DFT-r2SCAN gives La2MnIr2 (Immm) a sizes of spin moments (with spin-orbit coupling, Mn) of 3.81 μB.
DFT-r2SCAN predicts that Am2(CN2)Cl2 (C2/m) has a sizes of spin moments (with spin-orbit coupling, Am) of 6.11 μB and a net spin moment (with spin-orbit coupling) of 13.73 μB per formula unit.
r²SCAN+U gives Sr3Mn2TaO9 (P-3m1) a sizes of spin moments (with spin-orbit coupling, Mn) of 2.99 μB.
DFT-r2SCAN gives LiSr3Os2O9 (P-3m1) a sizes of spin moments (with spin-orbit coupling, Os) of 0.83 μB.
r²SCAN+U gives NaPu(PO4)2 (C2/m) a sizes of spin moments (with spin-orbit coupling, Pu) of 2.66 μB and a net spin moment (with spin-orbit coupling) of 2.86 μB per formula unit.
DFT-r2SCAN gives Y2CoIr4P3 (P-4m2) a sizes of spin moments (with spin-orbit coupling, Co) of 1.66 μB.
r²SCAN+rVV10 gives KTl2Np3S8 (R3m) a sizes of spin moments (with spin-orbit coupling, Np) of 2.66 μB and a net spin moment (with spin-orbit coupling) of 7.63 μB per formula unit.
r²SCAN+U+rVV10 gives TlSr2MnCl8 (P2/m) a sizes of spin moments (with spin-orbit coupling, Mn) of 3.77 μB.
r²SCAN+rVV10 gives AmBrCl (Pnma) a sizes of spin moments (with spin-orbit coupling, Am) of 6.42 μB and a net spin moment (with spin-orbit coupling) of 6.87 μB per formula unit.
DFT-r2SCAN predicts that CoNi2RhIr (P21/m) has a sizes of spin moments (with spin-orbit coupling, Co) of 2.12 μB, a sizes of spin moments (with spin-orbit coupling, Ni) of 0.83 μB, a sizes of spin moments (with spin-orbit coupling, Rh) of 0.58 μB, a sizes of spin moments (with spin-orbit coupling, Ir) of 0.49 μB and a net spin moment (with spin-orbit coupling) of 4.59 μB per formula unit.
r²SCAN+U gives CsPuF5 (C2/c) a sizes of spin moments (with spin-orbit coupling, Pu) of 3.30 μB and a net spin moment (with spin-orbit coupling) of 3.85 μB per formula unit.
DFT-r2SCAN predicts that Cs3Hg2F9 (P-3m1) has a sizes of spin moments (with spin-orbit coupling, Hg) of 0.23 μB.
r²SCAN+U predicts that CsMgUF6 (Imma) has a sizes of spin moments (with spin-orbit coupling, U) of 2.41 μB.
DFT-r2SCAN predicts that Pa2N2S (P-3m1) has a sizes of spin moments (with spin-orbit coupling, Pa) of 0.18 μB.
DFT-r2SCAN predicts that TaFeB2 (Pnma) has a sizes of spin moments (with spin-orbit coupling, Fe) of 2.07 μB.
DFT-r2SCAN gives Eu3Rh4Pb13 (Pm-3n) a sizes of spin moments (with spin-orbit coupling, Eu) of 6.86 μB and a net spin moment (with spin-orbit coupling) of 6.88 μB per formula unit.
DFT-r2SCAN gives Ti2RhIr (Fm-3m) a sizes of spin moments (with spin-orbit coupling, Rh) of 0.38 μB.
DFT-r2SCAN predicts that Ti4CBi2 (Pbam) has a sizes of spin moments (with spin-orbit coupling, Ti) of 0.14 μB and a net spin moment (with spin-orbit coupling) of 0.84 μB per formula unit.
r²SCAN+rVV10 gives Rb2Hg2UBr6 (C2/m) a sizes of spin moments (with spin-orbit coupling, U) of 1.83 μB.
r²SCAN+rVV10 predicts that CrSb2S6 (C2/m) has a sizes of spin moments (with spin-orbit coupling, Cr) of 2.64 μB.
r²SCAN+U gives UWO5 (P2221) a sizes of spin moments (with spin-orbit coupling, U) of 0.86 μB, a sizes of spin moments (with spin-orbit coupling, W) of 0.31 μB and a net spin moment (with spin-orbit coupling) of 0.49 μB per formula unit.
DFT-r2SCAN gives TlNpSbO6 (Imma) a sizes of spin moments (with spin-orbit coupling, Np) of 0.94 μB.
r²SCAN+U predicts that Na2CoPt2O6 (C2/m) has a sizes of spin moments (with spin-orbit coupling, Co) of 2.59 μB and a net spin moment (with spin-orbit coupling) of 3.00 μB per formula unit.
r²SCAN+U gives MnAmO3 (Pnma) a sizes of spin moments (with spin-orbit coupling, Mn) of 3.35 μB, a sizes of spin moments (with spin-orbit coupling, Am) of 5.20 μB and a net spin moment (with spin-orbit coupling) of 1.77 μB per formula unit.
DFT-r2SCAN gives Hf10FeSb5 (I422) a sizes of spin moments (with spin-orbit coupling, Fe) of 2.57 μB.
DFT-r2SCAN gives Y2FePt3Si4 (P-4m2) a sizes of spin moments (with spin-orbit coupling, Fe) of 2.21 μB.
DFT-r2SCAN gives PuMg2CrH8 (P-3m1) a sizes of spin moments (with spin-orbit coupling, Pu) of 4.38 μB, a sizes of spin moments (with spin-orbit coupling, Cr) of 0.94 μB and a net spin moment (with spin-orbit coupling) of 3.84 μB per formula unit.
DFT-r2SCAN predicts that HfZr2Co (Cmcm) has a sizes of spin moments (with spin-orbit coupling, Co) of 0.88 μB.
r²SCAN+rVV10 gives CsLiPu2Se4 (Cmcm) a sizes of spin moments (with spin-orbit coupling, Pu) of 4.65 μB.
r²SCAN+rVV10 predicts that Tl2CeU2S6 (C2/m) has a sizes of spin moments (with spin-orbit coupling, Ce) of 0.98 μB, a sizes of spin moments (with spin-orbit coupling, U) of 2.09 μB and a net spin moment (with spin-orbit coupling) of 5.74 μB per formula unit.
DFT-r2SCAN predicts that MnPt2Zn8 (Immm) has a sizes of spin moments (with spin-orbit coupling, Mn) of 3.63 μB.
r²SCAN+rVV10 gives Tl2CeNp2Se6 (C2/m) a sizes of spin moments (with spin-orbit coupling, Ce) of 0.81 μB, a sizes of spin moments (with spin-orbit coupling, Np) of 3.33 μB and a net spin moment (with spin-orbit coupling) of 7.73 μB per formula unit.